Simulation summary

With r2SCAN, we obtain for La2MgHfO6 [P21/c] a vibrational entropy (50 K) of 17 J/(mol K), a vibrational entropy (100 K) of 59 J/(mol K), a vibrational entropy (200 K) of 148 J/(mol K), a vibrational entropy (298 K) of 222 J/(mol K), a vibrational entropy (600 K) of 376 J/(mol K) and a vibrational entropy (1000 K) of 499 J/(mol K).

With r2SCAN, harmonic, at constant volume, we obtain for the La-Pt-Al compound LaPt3Al2 [P6/mmm, no. 191] a harmonic heat capacity at 298 K by r2SCAN of 139.2 J/(mol K).

Calculations on CaPd3Ga5 [Cmcm] with r2SCAN yield an energy above hull of 108 meV/atom, a cohesive energy of 3.72 eV/atom, a states at Fermi level of 0.29 per eV per atom, an unenhanced Sommerfeld coefficient of 6.12 mJ/(mol K²) and a density of 7.15 g/cm³.

Calculations on AgIn with Fe on 2 of 10 Ag sites with r2SCAN (remark: it fails the test of stability) yield a volume change on forming from the elements of -4.91 %, a heat of formation of 0.0883 eV/atom and an energy above competing phases of 0.13 eV/atom.

Calculations on the Ag-Sn-Bi compound AgSn2Bi [Cmcm, no. 63] with r2SCAN+rVV10 yield an energy above hull of 129 meV/atom, a cohesive energy of 3.03 eV/atom, a states at Fermi level of 0.40 per eV per atom, an unenhanced Sommerfeld coefficient of 3.72 mJ/(mol K²), a density of 9.04 g/cm³ and a formation energy with spin-orbit coupling of 0.120 eV/atom.

Calculations on bismuth aluminum selenide (BiAl2Se4) [P4/nnc, no. 126] with a learned potential, harmonic, on a structure that the potential relaxed and DFT didn't yield a ratio of the lowest phonon gap's upper edge to its lower (1 if there is no gap) by a learned potential of 1.39, a zero-point energy by a learned potential of 33.9 meV per atom and a vibrational entropy at 298 K by a learned potential of 247.8 J/(mol K).

Calculations on Pd8Cu2Ag [C2/m] with r2SCAN yield an energy above hull of 15 meV/atom, a cohesive energy of 3.99 eV/atom, a states at Fermi level of 1.11 per eV per atom, an unenhanced Sommerfeld coefficient of 28.6 mJ/(mol K²) and a density of 11.27 g/cm³.

Calculations on the Sr-Ca-Ir compound Sr2Ca6Ir [Fm-3m, no. 225] with r2SCAN yield an energy above hull of 17 meV/atom, a cohesive energy of 2.72 eV/atom, a states at Fermi level of 0.82 per eV per atom, an unenhanced Sommerfeld coefficient of 17.28 mJ/(mol K²), a density of 2.70 g/cm³ and a formation energy with spin-orbit coupling of -0.132 eV/atom.

Calculations on the Sr-Pd-Ag compound SrPd2Ag3 [P6/mmm, no. 191] with r2SCAN yield an energy above hull of 8 meV/atom, a cohesive energy of 3.44 eV/atom, a states at Fermi level of 0.29 per eV per atom, an unenhanced Sommerfeld coefficient of 4.08 mJ/(mol K²) and a density of 8.56 g/cm³.

Calculations on Sc6ZnGa5 [Cmmm] with r2SCAN yield an energy above hull of 35 meV/atom, a cohesive energy of 3.93 eV/atom, a states at Fermi level of 0.40 per eV per atom, an unenhanced Sommerfeld coefficient of 11.4 mJ/(mol K²) and a density of 5.10 g/cm³.

With r2SCAN+rVV10, we obtain for GeTe6Ti [C2/m, no. 12] a vibrational entropy (50 K) of 60.0 J/(mol K), a vibrational entropy (100 K) of 146.4 J/(mol K), a vibrational entropy (200 K) of 264.8 J/(mol K), a vibrational entropy (298 K) of 340.0 J/(mol K), a vibrational entropy (600 K) of 476.8 J/(mol K) and a vibrational entropy (1000 K) of 578.4 J/(mol K).

Calculations on scandium titanium zinc nitride (Sc2TiZnN) [P4/mmm, no. 123] with PBEsol+DMFT yield an electronic heat capacity coefficient γ of 6.350 mJ/(mol K²).

Calculations on (NH4)2C2O4·H2O [P21212, no. 18] with r2SCAN+rVV10 yield a vibrational entropy (100 K) of 61 J/(mol K), a vibrational entropy (200 K) of 141 J/(mol K), a vibrational entropy (298 K) of 209 J/(mol K), a vibrational entropy (600 K) of 376 J/(mol K) and a vibrational entropy (1000 K) of 542 J/(mol K).

Calculations on NiRhGaAl [Pmmm] with r2SCAN yield an energy above hull of 100 meV/atom, a cohesive energy of 4.82 eV/atom, a states at Fermi level of 0.42 per eV per atom, an unenhanced Sommerfeld coefficient of 3.92 mJ/(mol K²) and a density of 8.43 g/cm³.

Calculations on vanadium iron silicide (V2Fe3Si) [P63/mmc, no. 194] with r2SCAN yield an energy above hull of 86 meV/atom, a cohesive energy of 4.90 eV/atom, a states at Fermi level of 0.96 per eV per atom, an unenhanced Sommerfeld coefficient of 13.56 mJ/(mol K²) and a density of 6.81 g/cm³.

Calculations on gold chloride (Au2Cl13) [P-1, no. 2] with r2SCAN+rVV10 yield an energy above hull of 46 meV/atom, a cohesive energy of 1.94 eV/atom, a states at Fermi level of 0.34 per eV per atom, an unenhanced Sommerfeld coefficient of 11.9 mJ/(mol K²), a density of 3.68 g/cm³ and a formation energy with spin-orbit coupling of -0.301 eV/atom.